DFT results

Compound & Symmetry & System & Theory & Remark & Result \\
\hline
Ru$_{3}$Al in contact with amorphous ZrO$_{2}$ & - & - & DFT (r2SCAN) & a learned potential made the glass & workfunction of the detached gate metal 4.357 eV; unrelaxed work of separation 2.331 J m⁻² \\
CoRh2 & P-3m1 & - & DFT (r2SCAN) & - & average QTAIM charge of Co 0.34 e; average QTAIM charge of Rh -0.17 e \\
Pd-Pt-Au compound PdPtAu$_{14}$ & No. 38 & - & DFT (r2SCAN) & - & closest Au–Au contact distance 2.84 Å; d$_{NN}$(Pd–Au) 2.85 Å; d$_{NN}$(Pt–Au) 2.85 Å \\
NbAs(001)/BAs(110) interface & - & - & r2SCAN+rVV10 with HSE06 band edges & this method failed a lab check: a barrier's change between two metals on one substrate & n-SBH 1.50 eV; p-SBH 0.25 eV \\
Au2CuSn4 & C2/m & +3% biaxial strain in the (010) plane & DFT (r2SCAN) & doubtful & E$_{strain}$ 11.74 meV/atom \\
RbFe(SO$_{4}$)$_{2}$ & No. 147 & - & r2SCAN+U & - & energy above the ground-state hull 0.0 meV/atom; ρ$_{calc}$ 3.24 g/cm3 \\
Ba2Ni5Sn4 & C2/m & - & DFT (r2SCAN) & - & mean Ba Bader volume 28.9 Å3; mean Ni Bader volume 15.6 Å3; mean Sn Bader volume 27.7 Å3 \\
IrSbS & No. 61 & small hole polaron & DFT (r2SCAN) & no self-trapped carrier was found & E$_{trap}$ 0.00 eV \\
Cu$_{2}$ZrSe$_{3}$ (copper zirconium selenide) & No. 11 & - & r2SCAN+SOC & - & energy separation of the spin-split valence bands 0.00 meV; valence-band spin-splitting coefficient α 0.00 eV Å; spin splitting Δ$_{CB}$ 0.00 meV; conduction band spin splitting parameter α$_{c}$ 0.00 eV Å \\
Y-Ni-In-Sn compound Y$_{2}$NiIn$_{2}$Sn$_{4}$ & No. 65 & - & DFT (r2SCAN) & - & ΔH$_{f}$ -0.48 eV/atom \\
Y-Sc-Ag-Al compound YScAgAl & No. 216 & - & DFT (r2SCAN) & - & mean Y Bader volume 16.6 Å3; mean Sc Bader volume 13.2 Å3; mean Ag Bader volume 28.2 Å3; mean Al Bader volume 30.1 Å3 \\
PuReB4 & Pbam & - & DFT (r2SCAN) & - & ΔH$_{f}$ -0.57 eV/atom \\
MgHg$_{2}$Se$_{2}$S & No. 36 & - & hybrid DFT (HSE06) & - & computed E$_{g}$^dir 1.28 eV; computed SOC-corrected band gap 1.21 eV; computed lowest direct bandgap including spin-orbit interaction 1.21 eV \\
FeCo5 & P-3m1 & - & DFT (r2SCAN) & - & site magnetic moment (max.) 2.97 μB; saturation magnetic polarisation J$_{s}$ 2.17 T; abs(P(E$_{F}$)) 65 %; E(lowest non-FM order) − E(FM) 189 meV per magnetic atom \\
Ba-Pd-Au compound BaPd$_{6}$Au$_{6}$ & No. 71 & - & DFT (r2SCAN) & - & plasma frequency 4.13 eV; Fermi-surface rms average of v$_{F}$ 5.10 ×10⁵ m/s; electrical resistivity times electron MFP 15.9 ×10⁻¹⁶ Ω m²; lowest Drude plasma frequency 3.89 eV; largest intraband plasma frequency 4.41 eV; ρλ product along the best axis 13.5 ×10⁻¹⁶ Ω m² \\
WMoTe$_{3}$Se & No. 187 & - & r2SCAN+rVV10 and r2SCAN & signs depend on the cell's orientation & e$_{22}$ 0.12 C/m² \\
pyrargyrite Ag$_{3}$SbS$_{3}$ & - & - & r2SCAN+SOC & - & energy separation of the spin-split valence bands 0.00 meV; spin splitting Δ$_{CB}$ 7 meV; conduction band spin splitting parameter α$_{c}$ 0.28 eV Å \\
Mg$_{2}$Ir$_{6}$B (magnesium iridium boride) & No. 225 & - & DFT (r2SCAN) & - & real part of the dielectric constant at a wavelength of 633 nm -8.2; imaginary part of the dielectric constant at a wavelength of 633 nm 25 \\
Ca3Rh4Sb4 & Immm & - & DFT (r2SCAN) & - & EFG V$_{zz}$ (Rh) -2.72 ×10²¹ V/m²; Rh quadrupolar asymmetry parameter η$_{Q}$ 0.01 \\
La8Au2Ag & C2/m & - & DFT (r2SCAN) & - & average volume per atom 31.7 Å³ per atom \\
Ni-Ag-Cu-Al compound Ni$_{3}$AgCu$_{2}$Al$_{2}$ & No. 160 & on the lattice of Ni3AgCu2Sn2 & hybrid DFT (HSE06) & - & density of states within about 0.2 eV of the Fermi energy 0.414 states/eV per atom \\
Hf-Zr-Bi compound HfZrBi & No. 62 & - & DFT (r2SCAN) & - & imaginary part of the interband dielectric function at 3 eV 15; imaginary part of the interband dielectric function at 5 eV 10 \\
MnSc2Se2S2 & Cm & - & r2SCAN and PBEsol+U & signs depend on the cell's orientation & piezoelectric coefficient d$_{31}$ 0.9 pC/N; piezoelectric coefficient d$_{32}$ 1.2 pC/N; piezoelectric coefficient d$_{33}$ -1.3 pC/N; piezoelectric coefficient d$_{35}$ -2.6 pC/N \\
TiAg2Al3 & Pm & - & DFT (PBEsol) & - & wavenumber of the lowest-lying optical phonon at the Brillouin zone centre (negative if imaginary) 71.01 cm^-1; e-ph coupling constant 0.257; mean free path of electrons at 300 K 10.35 nm \\